| compound | space group | functional | result |
|---|---|---|---|
| theta-alumina | C2/m, No. 12 | rigid-ion Morse (force field) | unit cell volume (20 atoms) 178.7 Å³ |
| Ti2WGe6 | C222, No. 21 | PBEsol | unit cell volume (18 atoms) 273.7 Å³ |
| MgNbPt2 | P4/mmm, No. 123 | r²SCAN+D3(BJ)-ATM | unit cell volume 62.76 Å³; number of formula units Z 1 |
| Ir2Pd3 | C2/m | OFR2 | unit cell volume 143.9 Å³; number of formula units Z 2; volume per atom 14.39 Å³ |
| B2 MgAg | - | r²SCAN | unit cell volume 36.09 Å³; number of formula units Z 1 |
| perovskite-type rubidium niobate | Amm2, No. 38 | r²SCAN | unit cell volume 138.0 Å³; number of formula units Z 2 |
| chalcopyrite lithium gallium telluride | - | r²SCAN+D4 | unit cell volume 473.0 Å³; number of atoms in the cell 16; volume per atom 29.56 Å³ |
| Cu2MnSb | P4/mmm | r²SCAN | unit cell volume (Z = 1) 60.72 Å³; volume per atom 15.18 Å³ |